Simulation summary

formula, functional, remark, result
Si/Ge0.40625Si0.59375 heterojunction (substrate: Si0.75Ge0.25(001)), HSE06+SOC, -, ΔEc (second layer relative to the first layer) 0.296 eV; ΔEv (first layer relative to the second layer) -0.305 eV; computed Eg(first layer) 0.961 eV; computed Eg(second layer) 0.951 eV
GaAs/GaAs0.8125P0.1875 on GaAs(001), HSE06+SOC, -, ΔEc (second layer relative to the first layer) 0.098 eV; ΔEv (first layer relative to the second layer) 0.057 eV; computed Eg(first layer) 1.304 eV; computed Eg(second layer) 1.459 eV
Ga0.5625In0.4375Sb/Al0.9375In0.0625Sb heterojunction (substrate: In0.25Al0.75Sb(001)), HSE06+SOC, -, ΔEc (second layer relative to the first layer) 0.716 eV; ΔEv (first layer relative to the second layer) 0.419 eV; computed Eg(first layer) 0.256 eV; computed Eg(second layer) 1.39 eV
Hg0.4375Mg0.5625S0.75Se0.25/Cd0.8125Hg0.1875S heterojunction (substrate: Hg0.0625Cd0.9375S(110)), HSE06+SOC, -, ΔEc (second layer relative to the first layer) -0.205 eV; ΔEv (first layer relative to the second layer) -0.033 eV; computed Eg(first layer) 1.974 eV; computed Eg(second layer) 1.737 eV
Si0.625Ge0.375/Si0.875Sn0.125 on Si(001), HSE06+SOC, -, ΔEc (second layer relative to the first layer) -0.158 eV; ΔEv (first layer relative to the second layer) -0.0983 eV; computed Eg(first layer) 0.856 eV; computed Eg(second layer) 0.600 eV
β-Al0.5In0.25Ga1.25O3/β-Al0.5Ga1.5O3 on β-Ga2O3(010), a dielectric-dependent hybrid+SOC, -, ΔEc (second layer relative to the first layer) 0.234 eV; computed Eg(first layer) 5.17 eV; computed Eg(second layer) 5.44 eV
Na0.5K0.5NbO3/LaSc0.5Al0.5O3 heterojunction (substrate: Na0.5K0.5NbO3(001)), a dielectric-dependent hybrid+SOC, this method failed a lab check: barrier for electrons, ΔEc (second layer relative to the first layer) 3.180 eV
KNbO3/Ba0.5Pb0.5Hf0.75Ti0.25O3 heterojunction (substrate: KNbO3(001)), a dielectric-dependent hybrid+SOC, this method failed a lab check: barrier for electrons, ΔEc (second layer relative to the first layer) 1.427 eV
Zn0.3125Cd0.125Mg0.5625S0.4375Se0.5625/Cd0.375Mg0.625S0.75Se0.125Te0.125 heterojunction (substrate: InP(001)), HSE06+SOC, -, ΔEc (second layer relative to the first layer) -0.187 eV; ΔEv (first layer relative to the second layer) -0.253 eV; computed Eg(first layer) 2.92 eV; computed Eg(second layer) 2.48 eV
Al0.875In0.125As/Ga0.5625In0.4375As heterojunction (substrate: GaAs(001)), HSE06+SOC, -, ΔEc (second layer relative to the first layer) -0.506 eV; ΔEv (first layer relative to the second layer) -0.578 eV; computed Eg(first layer) 1.869 eV; computed Eg(second layer) 0.784 eV
K0.5Na0.5Ta0.5Sb0.5O3/La0.5Bi0.5Al0.5Ga0.5O3 heterojunction (substrate: La0.5Bi0.5Al0.5Ga0.5O3(001)), a dielectric-dependent hybrid+SOC, this method failed a lab check: barrier for electrons, ΔEc (second layer relative to the first layer) -0.387 eV
GaAs0.25P0.75/Al0.875Ga0.125P on GaP(001), HSE06+SOC, -, ΔEc (second layer relative to the first layer) -0.521 eV; ΔEv (first layer relative to the second layer) 0.737 eV; computed Eg(first layer) 1.987 eV; computed Eg(second layer) 2.203 eV
Pb0.5Sr0.5HfO3/BaZrO3 heterojunction (substrate: BaZrO3(001)), a dielectric-dependent hybrid+SOC, this method failed a lab check: barrier for electrons, ΔEc (second layer relative to the first layer) -0.131 eV
In0.0625Ga0.9375N/In0.1875Al0.4375Ga0.375N on GaN(10−10), HSE06+SOC, -, ΔEc (second layer relative to the first layer) 0.103 eV; computed Eg(first layer) 2.991 eV; computed Eg(second layer) 3.281 eV
AgTaO3/NaSb0.25Nb0.75O3 heterojunction (substrate: NaSb0.25Nb0.75O3(001)), a dielectric-dependent hybrid+SOC, this method failed a lab check: barrier for electrons, ΔEc (second layer relative to the first layer) -0.323 eV
Al0.1875Ga0.8125As0.875P0.125/Ga0.875Al0.125As heterojunction (substrate: GaAs(110)), HSE06+SOC, -, ΔEc (second layer relative to the first layer) -0.097 eV; ΔEv (first layer relative to the second layer) -0.077 eV; computed Eg(first layer) 1.615 eV; computed Eg(second layer) 1.441 eV